Task: estimate the DD-RSH-CAM result for N on Si's site in CaSiN2 in Pbca (site 8c at 0.23 0.52 0.81) (remark: further charges may be stable).
Answer: trap level Et − Ev (+/0) 2.24 eV, trap depth Ec − Et (+/0) 3.22 eV, trap level Et − Ev (0/−) 2.32 eV, trap depth Ec − Et (0/−) 3.14 eV, trap level Et − Ev (−/2−) 2.88 eV and trap depth Ec − Et (−/2−) 2.58 eV

Task: estimate the r2SCAN result for the neodymium platinum silicide NdPt2Si2 in P4/nmm.
Answer: number of electrons in occupied 5d states per Nd atom 2.3, Nd 5d-band center vs. EF (occupied states) -2.88 eV, number of electrons in occupied 5d states per Pt atom 8.9, Pt 5d-band center vs. EF (occupied states) -4.40 eV, number of electrons in occupied 3p states per Si atom 2.8 and Si 3p-band center vs. EF (occupied states) -4.11 eV

Q: What does HSE06 give for the gallium aluminum phosphide Ga2AlP3 in P3m1 (remark: without LO-TO splitting)?
A: The maximum zone-center phonon frequency (no LO-TO splitting) is 473 cm^-1.

Q: What does r2SCAN give for intermetallic Sr3Rh4Pb13 in Pm-3n?
A: The G is 25.5 GPa, the E-modulus is 67.2 GPa, the Poisson's coefficient ν is 0.32, the mass density is 10.6 g/cc, the K is 61.8 GPa and the universal anisotropic index is 0.26.

Task: estimate the r2SCAN+rVV10 result for the thallium erbium bromide Tl2ErBr5 in C2/c.
Answer: hole mass mh at 16 degrees from [10−1] 1.5 mₑ, hole effective mass along [010] 4.0 mₑ and hole mass mh at 17 degrees from [101] 7.7 mₑ

Q: What does G0W0 from r2SCAN, with spin-orbit coupling where it matters, averaged at 300 K, over all directions give for the silver scandium sulfide AgScS2 in R-3m?
A: The average hole effective mass (G0W0) is 0.61 mₑ.

Q: What does r2SCAN give for the niobium silicide Nb3Si2 in P4/mbm (at 300 K) (remark: metallic, and in good metals electrons carry most of the heat; the lattice part leaves out scattering by electrons, so may be too high)?
A: The electronic part of the thermal conductivity at 300 K derived from the electrical resistivity via the W–F law is 16 W/(m K), the κL along a is 18 W/(m K), the κL along b is 18 W/(m K) and the lattice part of the thermal conductivity along c is 25 W/(m K).

Q: What does r2SCAN give for intermetallic CaPd6Ag5 in Immm?
A: The imaginary part of the dielectric constant due to interband transitions at 3 eV is 11 and the imaginary part of the dielectric constant due to interband transitions at 5 eV is 4.8.